Computed values

Mg2HfZrN4 in P2/m by r2SCAN+SOC → intrinsic thermopower at 900 K with a scattering rate proportional to the density of states -737 μV/K